Calculated properties

r2SCAN meta-GGA predicts that CdSeO4 (Pmn21) has a cell volume V (12 atoms) of 162.3 Å³.

HSE06 hybrid DFT predicts that orthorhombic V11Fe (Immm) (remark: doubtful: it relaxed to a cell whose proportions differ from the given one's by over 8%) has a cell volume V (Z = 2) of 304.8 Å³.

r2SCAN+rVV10 gives triclinic Re3Se4Cl (P-1) a cell volume V (16 atoms) of 356.0 Å³.

HSE06 hybrid DFT predicts that cubic BaSrCaMoO6 (F-43m) has a cell volume V of 572.8 Å³ and a number of atoms in the cell of 40.

BEEF-vdW gives cubic NbIrCuAl (P-43m) a cell volume V (16 atoms) of 244.6 Å³.

r2SCAN meta-GGA gives monoclinic W7Ta (C2/m) a cell volume V (Z = 2) of 257.7 Å³ and a volume per atom of 16.11 Å³.

DFT (PBE) predicts that orthorhombic CsCuS2 (Cmcm) has a cell volume V of 562.6 Å³, a number of atoms in the cell of 16 and a volume per atom of 35.16 Å³.

r2SCAN+rVV10 predicts that monoclinic YBiIrSe5 (P2_1/m) has a cell volume V (64 atoms) of 1631 Å³.

r2SCAN meta-GGA gives tetragonal Na3LiBe4Sb4 (I4mm) a cell volume V of 501.9 Å³ and a number of formula units Z of 2.

LAK gives InB3P2Sb2 (P-4m2) a cell volume V (Z = 1) of 149.6 Å³.

r2SCAN meta-GGA gives cubic Al3BN4 (P-43m) a cell volume V of 74.02 Å³, a number of formula units Z of 1 and a volume per atom of 9.252 Å³.

BLYP+D3 predicts that Mg2Cd2SeTe3 (Pm) has a cell volume V of 262.5 Å³, a number of atoms in the cell of 8 and a volume per atom of 32.82 Å³.